Calculated properties

PBEsol gives Hf$_4$SnS$_8$Te$_2$ (P3m1) a density of states within about 0.4 eV of the Fermi level of 0.285 states/eV per atom.
PBEsol gives a neutral Pt vacancy (site 2 of 3) in Pt5Cu7 (C2/m) (36-atom cell) a density of states within about 0.4 eV of the Fermi level of 0.682 states/eV per atom.